First-principles data

| formula | space group | functional | remark | result |
|---|---|---|---|---|
| ZnScBi | P4/nmm | MACE-MPA-0 (machine-learned potential) | doubtful: it relaxed to a cell whose proportions differ from the given one's by over 8% | unit cell volume 141.1 Å³; number of formula units Z 2 |
| Li3O31Ta12 | Pm, #6 | r²SCAN | - | unit cell volume (Z = 1) 587.4 Å³ |
| C3Sc8Si3 | C2, #5 | r²SCAN | - | unit cell volume (Z = 2) 483.2 Å³ |
| Br6GeK2 | I4/m, #87 | MS-B86bl | - | unit cell volume (Z = 2) 653.9 Å³ |
| BaO6Pb2Zr | P4mm, #99 | HSE06 | - | unit cell volume (10 atoms) 150.5 Å³; volume per atom 15.05 Å³ |
| Au3BiSbSn | Cmcm, #63 | HSE06 | - | unit cell volume 579.2 Å³; number of atoms in the cell 24; volume per atom 24.13 Å³ |
| BaSr2SnN | P4/mmm | r²SCAN | - | unit cell volume (5 atoms) 151.2 Å³ |
| Bi2MnScO6 | C2/c | r2SCAN+U | - | unit cell volume (Z = 4) 523.2 Å³; volume per atom 13.08 Å³ |
| hexagonal InFeO3 | P63/mmc | MACE-MPA-0 (machine-learned potential) | - | unit cell volume 124.3 Å³; number of atoms in the cell 10; volume per atom 12.43 Å³ |
| Al3B8 | P6/mmm, #191 | r²SCAN | - | unit cell volume 98.23 Å³; number of formula units Z 1 |
| tetragonal PbTiO3 | P4mm | PBEsol | - | unit cell volume 63.27 Å³; number of atoms in the cell 5 |
| AlIn3 | Pm-3m, #221 | PBEsol | - | unit cell volume 94.23 Å³; number of formula units Z 1 |
| cinnabar HgTe | P3121 | r2SCAN+rVV10 | - | unit cell volume 186.0 Å³; number of formula units Z 3; volume per atom 31.00 Å³ |
| SrPd2P2 | P4/mmm | HSE03+SOC | - | unit cell volume (5 atoms) 89.04 Å³ |
| AlO6SbSr2 | Fm-3m, #225 | r²SCAN | - | unit cell volume 469.2 Å³; number of atoms in the cell 40 |
| AlBNP | P-6m2, #187 | LDA | - | unit cell volume 57.72 Å³; number of formula units Z 1 |